Calculated properties

Calculations on RbCr4TiSe8 (space group C2/m) with r2SCAN meta-GGA yield a local magnetic moment on Ti of 0.68 μB.

With r2SCAN meta-GGA, we obtain for PdTiO₄ (space group P2₁/c) (nonmagnetic calculation) a V/N of 11 Å³ per atom.

With r2SCAN meta-GGA, we obtain for BiU₃N₄ (space group P4/mmm) a 450 nm reflectance of 41 %, a 550 nm reflectance of 42 %, a 633 nm reflectance of 43 % and a 650 nm reflectance of 43 %.

Calculations on BiIn₃Te₆ (space group P2₁/m) with r2SCAN meta-GGA yield a V/N of 38 Å³ per atom.

With r2SCAN+rVV10, we obtain for Sr₂Rh₃PdBi₄ (space group P4̄m2) a ρλ product along the least favorable axis of 38.7 ×10⁻¹⁶ Ω m².

Calculations on Mn₃Cr(PO₄)₆ (space group R3) with r2SCAN+U yield a hull distance of 69 meV/atom and a density of 3.24 g/cc.

With r2SCAN+rVV10, we obtain for Sr₂Nb₅O₉(001)/CaO(100) (remark: this method failed a lab check: work of separation) an interface separation energy of 1.06 J m-2.

Calculations on BaAg₂HfS₄ (space group I222) with r2SCAN meta-GGA (remark: signs depend on the cell's orientation) yield a second harmonic generation (SHG) coefficient d14 of 9.72 pm/V.

Calculations on interstitial lithium (Liᵢ) in Y₂(CN₂)₃ (space group R3̄c) with r2SCAN with HSE06 band edges (remark: further charges may be stable) yield a number of singly occupied orbitals in the +1 charge state of 0.00 and a number of singly occupied orbitals in the 0 charge state of 1.

Calculations on Ni₉Pt₄SiTe₂₅ (space group P3) with r2SCAN meta-GGA yield a shear modulus G of 22 GPa and an elastic modulus of 56 GPa.

With time-dependent r2SCAN, we obtain for Re₈OsPt (space group P3̄m1) an energy loss at the strongest EEL peak by time-dependent density functional theory of 29.2 eV.

Calculations on a vacant samarium site (VSm) in Sm₂CoScO₆ (space group P2₁/c) with r2SCAN with HSE06 band edges yield a number of unpaired electrons outside 4f shells in charge state -1 of 0.00, a number of unpaired electrons outside 4f shells in charge state -2 of 1 and a number of unpaired electrons outside 4f shells in charge state -3 of 0.00.